First-principles data

According to SCAN+rVV10, BaRuO3 (P21/m) has a cell volume V (Z = 2) of 137.9 Å³.
At the r2SCAN+rVV10 level, GeTaSe2 (P-6m2) shows a cell volume V (4 atoms) of 87.16 Å³.
According to DFT-PBE, Hf3GeB4 (P-6m2) has a unit cell volume of 97.76 Å³ and a number of atoms in the cell of 8.
According to DFT (LDA), YSi2TaO8 (I-4m2) has a unit cell volume of 258.8 Å³, a number of atoms in the cell of 24 and a volume per atom of 10.78 Å³.
At the SevenNet-0 (machine-learned potential) level, CuSi (F-43m) shows a unit-cell volume (Z = 4) of 151.5 Å³.
According to PET-OMAD-S (machine-learned potential), IrNaSeS (Cm) has a unit-cell volume (8 atoms) of 150.7 Å³.
According to MACE-MPA-0 (machine-learned potential), TiGeSi (F222) has a unit cell volume of 361.3 Å³ and a number of atoms in the cell of 24.
At the DFT-r2SCAN level, Hf4TiTa (Amm2) shows a unit cell volume (Z = 2) of 249.0 Å³ and a volume per atom of 20.75 Å³.
According to DFT-PBEsol, AuAsO2 (R-3m) has a conventional cell volume (hexagonal axes, 12 atoms) of 170.7 Å³.
At the PW91 level, zinc-blende GaN shows a unit cell volume of 94.06 Å³ and a number of formula units Z of 4.
At the DFT-r2SCAN level, Ru4YP2 (P4_2/mnm) shows a volume of the conventional unit cell of 208.2 Å³ and a number of atoms in the cell of 14.
According to SevenNet-l3i5+D3(BJ) (machine-learned potential), Pb8CaBa7O24 (Pm-3m) has a volume of the unit cell of 642.3 Å³, a number of formula units Z of 1 and a volume per atom of 16.06 Å³.
According to DFT-r2SCAN, BiCu2Ag (F-43m) has a volume of the conventional unit cell (Z = 4) of 284.8 Å³ and a volume per atom of 17.80 Å³.
According to DFT-PBEsol, Pt2Cu2Ga (R-3m) has a unit cell volume (hexagonal axes) of 205.0 Å³ and a number of atoms in the cell of 15.
According to DFT-PBEsol, Ge3HfO8 (Immm) has a unit cell volume (24 atoms) of 245.5 Å³.
According to r2SCAN+rVV10, AuSb4P5 (P1) has a unit-cell volume of 1970 Å³ and a number of formula units Z of 8.
At the PET-MAD-S 1.6 (machine-learned potential) level, MgHgSe2 (P63mc) shows a cell volume of 224.3 Å³ and a number of formula units Z of 2.
At the DFT-PBEsol level, CoIrMn2 (C2/m) (remark: not the ground state) shows a unit cell volume (Z = 2) of 90.80 Å³ and a volume per atom of 11.35 Å³.
At the DFT-r2SCAN level, LiCaHg (Cmcm) shows a unit cell volume of 296.0 Å³ and a number of atoms in the cell of 12.
At the DFT-r2SCAN level, ordered Ge0.5Si0.5O2 (P2_1/c) shows a volume of the unit cell of 102.3 Å³ and a number of atoms in the cell of 12.
According to DFT-r2SCAN, α-CdUO4 has a cell volume V (hexagonal axes) of 226.5 Å³, a number of formula units Z of 3 and a volume per atom of 12.58 Å³.
At the WC level, MgLiSb (P6_3mc) shows a unit cell volume of 142.1 Å³ and a number of formula units Z of 2.
According to rMS-RPBEl, hcp Ag has a cell volume of 34.61 Å³ and a number of atoms in the cell of 2.
At the PET-OMat-S (machine-learned potential) level, ZnAuSr2 (R3m) shows a unit cell volume (hexagonal axes) of 425.8 Å³ and a number of atoms in the cell of 12.
According to DFT-PBEsol, Pd2AsTe (P2_1/c) has a unit cell volume (Z = 4) of 303.8 Å³.
According to DFT-r2SCAN, TaSc3Ag6LaKO12 (P312) has a conventional cell volume of 369.8 Å³, a number of formula units Z of 1 and a volume per atom of 15.41 Å³.
At the MACE-MPA-0 (machine-learned potential) level, RuPtGeSi (Pmc2_1) shows a cell volume of 121.9 Å³ and a number of atoms in the cell of 8.
According to DFT (LDA), Rb2SbNbO6 (Fm-3m) has a cell volume (Z = 4) of 515.3 Å³.
According to DFT-r2SCAN, NaInAs (C2/m) has a volume of the unit cell of 322.6 Å³, a number of atoms in the cell of 12 and a volume per atom of 26.89 Å³.
At the B3LYP level, GdFe3(BO3)4 (R32) shows a unit cell volume (hexagonal axes) of 615.0 Å³ and a number of atoms in the cell of 60.
According to r2SCAN+rVV10, PdSn (P213) has a unit-cell volume of 147.5 Å³ and a number of atoms in the cell of 8.
According to DFT-PBEsol, Al3GaAs2SbP (Pm) has a volume of the unit cell of 189.0 Å³ and a number of formula units Z of 1.